DFT results

| formula | space group | case | theory | result |
|---|---|---|---|---|
| hexagonal Zr5Pb3Sb | P6_3/mcm, #193 | - | r2SCAN | wavelength at the reflectance minimum 560 nm; dip reflectance 43 % |
| tetragonal NiAuCuIn | P4_222, #93 | - | LDA (VWN) | DOS near E_F (about ±0.4 eV) 0.427 states/eV per atom |
| IrTe2 | P-3m1 | - | r2SCAN+D4 | formation energy from the elements -0.31 eV/atom |
| cubic TiMnCoGa | F-43m, #216 | (001) biaxial strain, ε = -2.4% | PBEsol+SOC | DOS near E_F (about ±0.2 eV) 1.041 states/eV per atom; largest single-site spin moment (m_max) 0.889 Bohr magnetons; largest absolute orbital contribution to an atom's magnetic moment 0.040 Bohr magnetons |
| cubic IrPt7 | Fm-3m, #225 | - | r2SCAN | R(450 nm) 74 %; R(550 nm) 78 %; R(633 nm) 79 %; R(650 nm) 80 % |
| TiIn | P4/mmm | - | GAM | lowest zone-center optical phonon frequency (negative if imaginary) 190.8 cm⁻¹ |
| rhombohedral dysprosium oxide fluoride (DyOF) | R-3m, #166 | - | r2SCAN | largest ω_LO among the polar modes 584 cm⁻¹ |
| cubic Zr4Co7Ge6 | Im-3m, #229 | - | vdW-DF-C09 | DOS near E_F (about ±0.4 eV) 0.560 states/eV per atom |
| triclinic ordered Sb2Se0.75S2.25 | P-1, #2 | S(Sb) center, Wyckoff 2i, x = 0.36, y = 0.17, z = 0.47, growth conditions giving the defect its lowest formation energy | r2SCAN+rVV10 with HSE06 band edges | E_form at the VBM (q = +1) 0.45 eV; E_form at the VBM (q = -1) 1.56 eV |
| monoclinic Tl2HSBr(100) | P2_1/m, #11 | d_slab = 12.0 Å | N12 | E_vac − E_VBM 4.76 eV |
| monoclinic BaSr5S6 | C2/m, #12 | - | r2SCAN+rVV10 | mean onsite force constant of the barium atoms 94 N/m; mean onsite force constant of the strontium atoms 82 N/m; mean onsite force constant of the sulfur atoms 78 N/m |
| monoclinic Cu2In2SeS3 | C2, #5 | - | r2SCAN | shear modulus 26 GPa; Young's modulus 70 GPa |